Simulation summary

According to r2SCAN, Ag2Zn4AlGaO8 [Amm2] has a V/N of 12.4 Å3/atom.